Q: What does HSE give for BaCoNiP<sub>2</sub> (space group I-4m2)?
A: The wavenumber of the lowest-lying optical phonon at the Brillouin zone centre (negative if imaginary) is 97.94 cm^-1.

Task: estimate the r²SCAN result for Fe<sub>3</sub>Co<sub>4</sub>Ge (space group P4/mmm).
Answer: wavenumber of the lowest-lying optical phonon at the Brillouin zone centre (negative if imaginary) 159.7 cm^-1